DFT results

| formula | space group | theory | remark | TO phonon at Γ [cm⁻¹] | lab value |
|---|---|---|---|---|---|
| scheelite-type SrMoO4 | I41/a | revPBE+D3 | the highest polar mode's | 792 | - |
| cubic CoO | Fm-3m | revPBE | the mean of the levels into which its lower symmetry splits it | 327 | zone-centre TO phonon 349 cm⁻¹ (infrared) |
| zinc-blende ZnS | F-43m | r2SCAN+D3 | - | 281 | zone-centre TO phonon 271 cm⁻¹ (zincblende, 300 K) |
| rock-salt CaSe | Fm-3m | revTPSS | - | 179 | zone-centre TO phonon 168 cm⁻¹ |